r2SCAN run on SrZn2GaSi [I4mm] finished: reflectivity at 450 nm = 52 %, reflectivity at 550 nm = 48 %, reflectivity at 633 nm = 48 %, reflectivity at 650 nm = 47 %
r2SCAN run on Sr2Ir3PdSn4 [P-4m2, No. 115] finished: reflectivity at 450 nm = 45 %, reflectivity at 550 nm = 55 %, reflectivity at 633 nm = 59 %, reflectivity at 650 nm = 60 %
r2SCAN run on Au2Ga2Sn [P63/mmc] finished: reflectivity at 450 nm = 77 %, reflectivity at 550 nm = 76 %, reflectivity at 633 nm = 74 %, reflectivity at 650 nm = 73 %
r2SCAN run on Y3Mg3Pd2Pt [P-62m, No. 189] finished: reflectivity at 450 nm = 47 %, reflectivity at 550 nm = 60 %, reflectivity at 633 nm = 61 %, reflectivity at 650 nm = 62 %
r2SCAN run on Li2AuSn [F-43m, No. 216] finished: reflectivity at 450 nm = 29 %, reflectivity at 550 nm = 24 %, reflectivity at 633 nm = 78 %, reflectivity at 650 nm = 81 %
r2SCAN run on Co5Si [Cmmm] finished: reflectivity at 450 nm = 50 %, reflectivity at 550 nm = 51 %, reflectivity at 633 nm = 57 %, reflectivity at 650 nm = 57 %
r2SCAN run on Hf4CuC2 [Cmcm, No. 63] finished: reflectivity at 450 nm = 38 %, reflectivity at 550 nm = 40 %, reflectivity at 633 nm = 46 %, reflectivity at 650 nm = 48 %
r2SCAN run on Ca3Rh7B2 [R-3m] finished: reflectivity at 450 nm = 51 %, reflectivity at 550 nm = 64 %, reflectivity at 633 nm = 69 %, reflectivity at 650 nm = 70 %
r2SCAN run on Sr2Pd3CuGa4 [P-4m2, No. 115] finished: reflectivity at 450 nm = 63 %, reflectivity at 550 nm = 70 %, reflectivity at 633 nm = 74 %, reflectivity at 650 nm = 74 %
r2SCAN run on Mg4IrPt3 [P4/mmm, No. 123] finished: reflectivity at 450 nm = 61 %, reflectivity at 550 nm = 68 %, reflectivity at 633 nm = 70 %, reflectivity at 650 nm = 70 %
r2SCAN run on BaSrAgAu [Amm2, No. 38] finished: reflectivity at 450 nm = 48 %, reflectivity at 550 nm = 45 %, reflectivity at 633 nm = 53 %, reflectivity at 650 nm = 55 %
r2SCAN run on Heusler CuAuZn2 finished: reflectivity at 450 nm = 49 %, reflectivity at 550 nm = 60 %, reflectivity at 633 nm = 94 %, reflectivity at 650 nm = 94 %